DFT results

KNa3Cl4 in #221 by DFT (PBE) => coefficient of linear expansion at 300 K averaged over the three principal axes 48.10 ppm/°C, Grüneisen γ(300 K) 1.983, constant-pressure heat capacity at 300 K 209.92 J/(mol K), entropy at 298.15 K 326.56 J/(mol K)
rock-salt strontium sulfide (SrS) in #225, under 4 GPa pressure by DFT (PBE) => coefficient of linear expansion at 300 K averaged over the three principal axes 10.24 ppm/°C, Grüneisen γ(300 K) 1.330, constant-pressure heat capacity at 300 K 47.50 J/(mol K), entropy at 298.15 K 65.22 J/(mol K) [measured: SrS (Fm-3m) at ambient pressure: heat capacity = 11.64 cal/(mol K) (293 K), standard entropy = 68.4 J/(mol K); SrS (rock salt, Fm-3m) at ambient pressure: linear thermal expansion coefficient = 14 10⁻⁶/K (298 K)]